First-principles data

1. CaRu on amorphous HfO2: r2SCAN with HSE06 band edges (remark: a learned potential made the glass; doubtful) hole barrier height 4.553 eV
2. ordered Zr0.5Ti0.5SeS (P2/m, No. 10), 2 + 2 superlattice: rev-vdW-DF2 formation enthalpy -1.41 eV atom⁻¹
3. Mg2Ir2Al (P4/mbm): r2SCAN meta-GGA mean Bader basin volume V_Bader of Mg 5.9 Å3, mean Bader basin volume V_Bader of Ir 32.3 Å3, mean Bader basin volume V_Bader of Al 7.2 Å3
4. vanadium(III) sulfide (P-1, No. 2): r2SCAN meta-GGA root-mean-square displacement of V along one axis at 298 K 0.089 angstrom, root-mean-square displacement of S along one axis at 298 K 0.081 angstrom
5. NaCl-type strontium selenide, V_Sr: r2SCAN+rVV10 with HSE06 band edges ZPL energy for electron capture by the -1 charge state 2.08 eV, relaxation energy for electron capture in charge state -1 0.43 eV, mean phonon energy Eph for capture of an electron by the -1 charge state 19 meV, lower-bound estimate of the Huang–Rhys parameter S for electron trapping in charge state -1 23.0, classical energy barrier to non-radiative electron capture by the defect in charge state -1 1.56 eV, vertical emission energy for radiative electron capture by the -1 state 1.65 eV
6. Hf2RuAl3 (P63/mmc): optPBE-vdW calculated band-gap energy 0.00 eV
7. Ca2V3O8 (C2/m, No. 12), start: r²SCAN: spin-polarised G0W0 from r2SCAN (with r2SCAN+U's spin-orbit coupling added) CBM exchange splitting Δex (G₀W₀/r²SCAN + SOC) 0.57 eV, E(lowest empty d) − E_CBM (G₀W₀/r²SCAN + SOC) 0.00 eV
8. Ce5NdN6 (C2/m, No. 12): r2SCAN meta-GGA Ce 5d PDOS at EF (states/eV/Ce atom) 0.28, Ce 4f PDOS at EF (states/eV/Ce atom) 1.70, Nd 5d PDOS at EF (states/eV/Nd atom) 0.35, N 2p PDOS at EF (states/eV/N atom) 0.032